First-principles data

r2SCAN+rVV10 run on Si2N3H (Cmc21) finished: unit cell volume (Z = 4) = 237.8 Å³